When RbScTeSe (P1, triclinic) is calculated with r2SCAN meta-GGA, the hole effective mass m$_{h}$* harmonically averaged over directions is 0.397 m_e, the maximum phonon frequency at Γ (simulation cell) is 255.2 cm⁻¹ and the mixing enthalpy with respect to R$\bar{3}$m RbScTe$_{2}$ and R$\bar{3}$m RbScSe$_{2}$ is 17.59 meV atom⁻¹.

When NaLiSrBr4 (Cm) is calculated with r2SCAN meta-GGA (remark: doubtful), the hole effective mass m$_{h}$* harmonically averaged over directions is 3.119 m_e.

When Cd$_{2}$Mg$_{4}$S$_{2}$Te$_{3}$Se (Cm, monoclinic) is calculated with GLLB-SC, the hole effective mass m$_{h}$* harmonically averaged over directions is 0.425 m_e.

We ran HSE06+D3 on body-centered cubic Ar (remark: doubtful) and found that its hole effective mass m$_{h}$* harmonically averaged over directions is 3.680 m_e.

When the barium iridium hydride Ba$_{2}$IrH$_{5}$ (I4mm, tetragonal) is calculated with N12-SX (remark: doubtful), the hole effective mass m$_{h}$* harmonically averaged over directions is 1.196 m_e.

When BaInCuS3 (Cmcm) is calculated with WC (remark: doubtful), the hole effective mass m$_{h}$* harmonically averaged over directions is 0.732 m_e.

We ran HSE06 hybrid DFT on Rb6GaBAs4 (C2) (remark: doubtful) and found that its hole effective mass m$_{h}$* harmonically averaged over directions is 2.598 m_e.

When the thallium tantalum fluoride TlTaF$_{6}$ (R$\bar{3}$m, rhombohedral) is calculated with r2SCAN meta-GGA, the hole effective mass m$_{h}$* harmonically averaged over directions is 1.421 m_e.

When YBiO$_{2}$Se (Cmcm, orthorhombic) is calculated with HSE03+SOC, the hole effective mass m$_{h}$* harmonically averaged over directions is 0.574 m_e and the mixing enthalpy with respect to I4/mmm Bi$_{2}$O$_{2}$Se and I4/mmm Y$_{2}$O$_{2}$Se is 10.01 meV atom⁻¹.

We ran r2SCAN meta-GGA on ordered Mg$_{0.5}$Zn$_{0.25}$Cd$_{0.25}$Te$_{0.125}$S$_{0.125}$Se$_{0.75}$ (Cm, monoclinic) and found that its hole effective mass m$_{h}$* harmonically averaged over directions is 0.824 m_e and its mixing enthalpy with respect to Cm Mg$_{2}$ZnCdSSe$_{3}$ and Cm Mg$_{2}$ZnCdTeSe$_{3}$ is 2.839 meV atom⁻¹.

We ran DFT (PBEsol) on KYIn2I5Cl (P1) and found that its hole effective mass m$_{h}$* harmonically averaged over directions is 1.011 m_e, its isotropic shear modulus μ (Hill approximation) is 2.73 GPa, its Hill-averaged Young's modulus is 7.60 GPa, its maximum phonon frequency at Γ (simulation cell) is 242.8 cm⁻¹, its mixing enthalpy with respect to R3 KYIn$_{2}$Cl$_{6}$ and R3 KYIn$_{2}$I$_{6}$ is 1.032 meV atom⁻¹ and its Poisson's ratio (Hill) is 0.394.

We ran HLE17 on the strontium hafnium niobium oxide SrHfNb$_{2}$O$_{8}$ (C2/m, monoclinic) (remark: doubtful) and found that its hole effective mass m$_{h}$* harmonically averaged over directions is 3.183 m_e.

We ran mBJ on Na2Sn2O5 (C2/m) (remark: doubtful) and found that its hole effective mass m$_{h}$* harmonically averaged over directions is 4.687 m_e.

When Ca$_{4}$N$_{2}$Se (Cmcm, orthorhombic) is calculated with DFT (PBEsol), the hole effective mass m$_{h}$* harmonically averaged over directions is 1.017 m_e, the isotropic shear modulus μ (Hill approximation) is 38.57 GPa, the Hill-averaged Young's modulus is 97.20 GPa, the Poisson's ratio (Hill) is 0.260 and the longitudinal acoustic velocity (polycrystalline average) is 6.006 km s⁻¹.

We ran DFT (PBEsol) on CdZn$_{5}$Se$_{4}$Te$_{2}$ (P31m, trigonal) (under biaxial strain of -1.6% in the (0001) plane) and found that its hole effective mass m$_{h}$* harmonically averaged over directions is 0.224 m_e, its E$_{strained}$ − E$_{unstrained}$ is 5.016 meV atom⁻¹ and its mean biaxial stress (tension positive) is -1.902 GPa.

When Pb$_{3}$O$_{2}$Br$_{2}$ (C2/m, monoclinic) is calculated with DFT (PBEsol), the hole effective mass m$_{h}$* harmonically averaged over directions is 0.682 m_e.